According to DFT (r2SCAN), YAsTe (space group P4/nmm) has a net magnetic moment of 0.00 μB/formula unit.